DFT results

formula	symmetry	case	method	remark	result	lab value
La3Al4Sn2	C2/m, monoclinic	-	DFT-r2SCAN	-	E above hull 0.0 meV per atom; cohesive energy (E_coh) 4.28 eV per atom; DOS(EF) 0.34 per eV per atom; band-structure Sommerfeld coefficient γ_band 7.29 mJ/(mol K²); density 5.31 g cm⁻³; E_form (SOC) -0.656 eV per atom	-
a-Si0.65Ge0.15B0.11La0.09O1.9	-	-	r²SCAN+rVV10	a learned potential made the glass	vibrational entropy (300 K) 1.92 k_B per atom; E_ZPE 98.8 meV per atom	-
Hg2PaF6	P-31m	-	DFT-r2SCAN	-	E above hull 38 meV per atom; cohesive energy (E_coh) 4.35 eV per atom; DOS(EF) 0.07 per eV per atom; band-structure Sommerfeld coefficient γ_band 1.53 mJ/(mol K²); density 7.70 g cm⁻³; E_form (SOC) -2.959 eV per atom	-
TiCoGe	P-62m	at 10 GPa	PBEsol+DMFT	-	γ 8.019 mJ/(mol K²)	-
SnSbTe3	P21/m	-	r²SCAN+rVV10	-	E above hull 8 meV per atom; cohesive energy (E_coh) 2.93 eV per atom; DOS(EF) 0.47 per eV per atom; band-structure Sommerfeld coefficient γ_band 5.55 mJ/(mol K²); density 6.40 g cm⁻³; E_form (SOC) -0.169 eV per atom	-
CaCuO2	P4/mmm, tetragonal	-	PBEsol+DMFT	-	γ 3.808 mJ/(mol K²)	-
HfRh	P2_1/m, monoclinic	-	PBEsol+DMFT	-	γ 2.632 mJ/(mol K²)	HfRh (phase not stated): Sommerfeld coefficient 2.5 mJ/(mol K²) (annealed 2 h at 1300 °C, low-temperature specific heat)
Zr2TiPd4As4	Pm, monoclinic	-	DFT-r2SCAN	-	E above hull 6 meV per atom; cohesive energy (E_coh) 4.86 eV per atom; DOS(EF) 0.15 per eV per atom; band-structure Sommerfeld coefficient γ_band 3.8 mJ/(mol K²); density 8.12 g cm⁻³	-